Q: What does r²SCAN+rVV10 give for CaBiO(PO4) (P21/c) (remark: the crystal is unstable)?
A: The energy to give off O2 is 3.64 eV per molecule.